DFT results

TlMoBr6 (P-1) | r2SCAN+U+rVV10 | E_above_hull: 53 meV/atom | calculated density: 5.53 g/cm³ | SOC-corrected formation energy: -0.671 eV/atom
triclinic C10H9N3OS (P-1) | r2SCAN+rVV10 | E_above_hull: 216 meV/atom | E_coh per atom: 5.02 eV/atom | calculated density: 1.50 g/cm³